DFT results

According to hybrid DFT (HSE06), Oᵢ in Sc₄In₂O₉ [P3̄c1, #165] has a transition level above valence band (+2/+1) of 0.26 eV, a transition level below conduction band (+2/+1) of 5.16 eV, a transition level above valence band (+1/0) of 0.56 eV, a transition level below conduction band (+1/0) of 4.87 eV, a transition level above valence band (0/-2) of 2.99 eV and a transition level below conduction band (0/-2) of 2.43 eV.